First-principles data

| Formula | Method | Remark | Result |
|---|---|---|---|
| ZrAlOx glass (Zr:Al = 70:30) | r2SCAN+rVV10 | a learned potential made the glass; this method failed its lab check; its conductivities tend to be low | Allen-Feldman thermal conductivity (600 K) 1.26 W/(m K) |
| amorphous Hf89Ba11 oxide | r2SCAN+rVV10 | a learned potential made the glass; this method failed its lab check; its conductivities tend to be low | Allen-Feldman thermal conductivity (100 K) 0.377 W/(m K); Allen-Feldman thermal conductivity (150 K) 0.511 W/(m K); Allen-Feldman thermal conductivity (200 K) 0.613 W/(m K); Allen-Feldman thermal conductivity (250 K) 0.689 W/(m K); Allen-Feldman thermal conductivity (400 K) 0.810 W/(m K); Allen-Feldman thermal conductivity (500 K) 0.848 W/(m K) |